| Formula | Space group | Method | net magnetic moment μ [μ_B/atom] |
|---|---|---|---|
| RbBeMnS3 | Cmcm | r²SCAN | 0.0 |